Computed values

At the HSE06 hybrid DFT level, Mo_Ti in Heusler TiPd2Al [Fm-3m] (1 in 8) shows a substitutional energy of 2.52 eV. At the r2SCAN meta-GGA level, the Y-Ru-Au compound Y8RuAu2 [C2/m] shows a spontaneous magnetization of 0.024 T and a P(EF) of 19 %. At the r2SCAN meta-GGA level, YScO3 (yttrium scandate) [P63/mmc] shows a conduction-band effective mass parallel to the ab plane of 0.62 m_e. At the r2SCAN meta-GGA level, LiCaIrH6 (lithium calcium iridium hydride) [F-43m] shows an energy above the convex hull of 0.0 meV/atom, a cohesive energy of 3.40 eV/atom, a theoretical density of 4.75 g cm⁻³ and a heat of formation with spin-orbit effects included of -0.646 eV/atom. At the r2SCAN meta-GGA level, the Ni-Au-Al compound NiAuAl4 [P4/mmm] shows a visible transmittance T_vis at a film thickness of 10 nm of 61 %, a width of the hyperbolic frequency range of 0.00 eV and an average interband ε₂ between 800 and 2500 nm of 28. According to r2SCAN meta-GGA, VCuSi2 (vanadium copper silicide) [P4/nmm] has a worst-axis ρ0λ of 66.4 ×10⁻¹⁶ Ω m². According to r2SCAN meta-GGA, MgAg2In [Fm-3m] has a main Raman peak position of 85 cm-1. At the GGA-PBEsol level, ScAg3As2O8 [C2/m] (+0.8% biaxial strain in the (100) plane) shows a ΔE vs. the undeformed cell of 0.473 meV/atom and a half-trace of the in-plane stress tensor (compression negative) of 0.936 GPa. According to HSE06 hybrid DFT, ErOF (erbium oxyfluoride) [P21/c] (remark: 4f levels left out) has a theoretical direct band gap of 6.74 eV and a theoretical fundamental gap including spin–orbit effects of 6.60 eV. At the r2SCAN+SOC level, Cu2InGaSe4 (copper indium gallium selenide) [I-42m] (remark: The undoped crystal's own electrons and holes change the coefficient by 10 μV/K or more up to 10¹⁹ per cm³ at 300 K, up to 10¹⁹ at 600 K and up to 10²⁰ at 900 K, and the second set's often at heavier doping and lower temperature too. Those values, of which some even have their sign reversed, hang on the gap, and on giving electrons and holes the same relaxation time. r2SCAN usually makes a gap too narrow. HSE06 gives these bands a gap of 0.78 eV) shows an undoped electrical conductivity over relaxation time along the a axis at 300 K of 0.19 ×10¹⁸ per Ω m s, an undoped electrical conductivity over relaxation time along the a axis at 600 K of 0.95 ×10¹⁸ per Ω m s, an undoped electrical conductivity over relaxation time along the a axis at 900 K of 2.2 ×10¹⁸ per Ω m s, an intrinsic c-axis conductivity per unit relaxation time (σc/τ) at T = 300 K of 0.17 ×10¹⁸ per Ω m s, an intrinsic c-axis conductivity per unit relaxation time (σc/τ) at T = 600 K of 0.90 ×10¹⁸ per Ω m s and an intrinsic c-axis conductivity per unit relaxation time (σc/τ) at T = 900 K of 2.1 ×10¹⁸ per Ω m s. At the r2SCAN meta-GGA level, MnFeZn2 [I4/mmm] shows a small-sphere absorption in water over the 400–700 nm range of 20 μm²/μm³ and a small-sphere absorption in water over the 700–1350 nm range of 6.6 μm²/μm³. According to HSE06 hybrid DFT, the Ti-Co-Pt compound TiCo2Pt [P4/mmm] (remark: doubtful) has a D(E) averaged from about 0.4 eV below to about 0.4 eV above EF of 0.274 states/eV per atom, a spin polarization near the Fermi level of -60.70 % and a max. atomic spin moment ms of 1.638 μB.